Computed values

Crystal; Space group; Case; Theory; Result
Cu3NbO4; C2/c; -; DFT-r2SCAN; "density ρ 5.53 g/cm^3; energy relative to the most stable decomposition products 45 meV/atom; energy of cohesion 5.19 eV atom⁻¹"
NiNb2Te2O10; P-1; -; r2SCAN+U; incompressibility 69 GPa
Hf3TaMo4C8; P63/mmc, #194; compare: mixture; RPBE; GGA-RPBE energy gap 0.00 eV
Hf3PdC; Cmcm, #63; (010) surface; DFT-r2SCAN; E_vac − EF 4.04 eV
Ti3Si; P42/n, #86; at a temperature of 300 K; DFT-r2SCAN; "median mean free path of heat carriers 68 nm; thermal-conductivity-weighted median phonon group velocity 3.6 km/s; median phonon scattering time for heat-carrying modes 17 ps"
YSc4S5; Immm, #71; -; DFT-r2SCAN; density of electronic states at εF 0.51 per eV per atom
Ba4BiPO; I4mm, #107; -; r2SCAN+rVV10; "pressure coefficient of the band gap dE_g/dP -39.8 meV/GPa; calculated ∂Eg/∂(ln V) 1.52 eV; calculated dE_g^dir/d ln V 1.52 eV; bulk modulus of elasticity 38.3 GPa"
NiSc3O6; P21/c, #14; -; r2SCAN+U; "highest magnetic moment on any atom 0.95 μB; volume magnetization μ0M 0.00 T; FM stabilisation energy against the most favourable competing order -1 meV per magnetic atom"